formula & space group & theory & remark & result \\
\hline
Ge2TiSe2Te2 & C2/m & rev-vdW-DF2 & doubtful: the cell's symmetry or starting geometry may have kept it from a lower structure & unit cell volume 384.1 Å³; number of formula units Z 2 \\
rock-salt AgBr & Fm-3m & r2SCAN meta-GGA & - & unit cell volume (Z = 4) 193.4 Å³; volume per atom 24.17 Å³ \\
GdRh & Pm-3m & DFT (PBEsol) & - & unit cell volume (2 atoms) 39.46 Å³; volume per atom 19.73 Å³ \\
IrHo3Ge3 & C2/m & r2SCAN meta-GGA & - & unit cell volume (Z = 4) 581.6 Å³; volume per atom 20.77 Å³ \\
Ga2Al3SbP4 & Cm & MACE-MPA-0 (machine-learned potential) & - & unit cell volume 445.8 Å³; number of atoms in the cell 20 \\
PtHfSi & P-62m & DFT-LDA & - & unit cell volume 140.0 Å³; number of formula units Z 3 \\
CaCu2S2 & Pnnm & r²SCAN+rVV10 & - & unit cell volume 177.4 Å³; number of formula units Z 2; volume per atom 17.74 Å³ \\
WPtAg & P4/nmm & MACE-MPA-0 (machine-learned potential) & - & unit cell volume 98.26 Å³; number of atoms in the cell 6 \\